We ran SevenNet-0 (machine-learned potential) on TiNiGa in P-62m and found that its unit cell volume is 125.7 Å³ and its number of atoms in the cell is 9. We ran PBEsol on SnO2 in P3221 and found that its volume of the unit cell (Z = 3) is 148.1 Å³.